Calculated properties

[DFT (r2SCAN)] Mg2EuSi2 (space group I4/mmm, tetragonal): V_zz(Eu) = 4.31 ×10²¹ V/m², asymmetry parameter η of the Eu EFG tensor = 0.00, Eu quadrupolar coupling constant C_Q (absolute value) = 94.1 MHz, highest pure quadrupole resonance frequency of europium = 28.2 MHz, V_zz(Mg) = -0.56 ×10²¹ V/m², asymmetry parameter η of the Mg EFG tensor = 0.00
[r2SCAN+rVV10] PtBa2Si (space group R3m, rhombohedral): L* value = 75, a* = 0.00, CIELAB b* = 10, CIELAB chroma C* = 10
[DFT (r2SCAN)] Rh2Sr (space group P6_3/mmc, hexagonal), (10-10) face, 9.3 Å slab: work function Φ = 2.52 eV
[r2SCAN+rVV10] a-Si–C (42 at.% Si and 58 at.% C, ρ = 2.582 g/cm³) (remark: a learned potential made the glass): amorphous limit of thermal conductivity (Cahill–Pohl) at 300 K = 1.6 W/(m K), high-temperature limit of the Cahill-Pohl minimum thermal conductivity = 2.4 W/(m K), longitudinal sound velocity = 10.2 km s⁻¹, shear-wave velocity V_S = 6.37 km s⁻¹
[hybrid DFT (HSE06)] C16H16N2O4Se (space group C2/c): calculated bandgap = 2.76 eV
[r2SCAN+rVV10] AcKTe2 (space group P6_3/mmc, hexagonal): electron band mass = 0.52 m0
[DFT (r2SCAN)] ZnSn2 (space group Fm-3m) (remark: doubtful: the k-mesh, or the interpolation on it, may be too coarse): density of states within about 0.2 eV of the Fermi energy = 0.153 states/eV per atom, average Fermi velocity = 6.944 10⁵ m/s
[DFT (r2SCAN)] Ir5RuSc6 (space group Cmmm, orthorhombic): resistivity–mean free path product along the worst axis = 19.5 ×10⁻¹⁶ Ω m²
[r2SCAN+rVV10] C9H13N5O3 (space group P-1): effective hole mass 6° away from the [101] direction = 8.0 m0, effective hole mass 17° away from the [10−1] direction = 13 m0, hole effective mass m_h* at 2° from the b* axis = 34 m0
[DFT (r2SCAN)] MnPb4Sb6S14 (space group P2_1/c, monoclinic): effective hole mass 26° away from the [10−1] direction = 2.1 m0, hole effective mass along the b axis = 4.9 m0, effective hole mass 35° away from the [101] direction = 6.2 m0
[DFT (r2SCAN)] Nb6Ni16Si7 (space group Fm-3m): single-crystal elastic constant C11 = 400 GPa, single-crystal elastic constant C12 = 156 GPa, single-crystal elastic constant C44 = 121 GPa
[r2SCAN+rVV10] GaCuTeSe (space group I2_12_12_1, orthorhombic): specific heat at constant volume at 298 K = 0.280 J g⁻¹ K⁻¹